F6 Ga1 Y1 (C2/m) by r2SCAN+rVV10 -> hole density of states mass 6.2 m_e, effective density of valence states at 300 K 3.9e+20 per cm³, distance to the next valence band 0.03 eV
C6H6CaCl2N2O (Pc) by r2SCAN+rVV10 -> hole density of states mass 12 m_e, effective density of valence states at 300 K 1e+21 per cm³, distance to the next valence band 0.00 eV
Au(O2)F (C2221) by r2SCAN+rVV10 -> hole density of states mass 2.1 m_e, effective density of valence states at 300 K 7.6e+19 per cm³, distance to the next valence band 0.39 eV
ordered Hg0.5Cd0.5S (P21/m) by r2SCAN+rVV10 -> hole density of states mass 0.98 m_e, effective density of valence states at 300 K 2.4e+19 per cm³, distance to the next valence band 0.05 eV
KMgAsO4·6H2O (Pmn21) by r2SCAN+rVV10 -> hole density of states mass 18 m_e, effective density of valence states at 300 K 2e+21 per cm³, distance to the next valence band 0.00 eV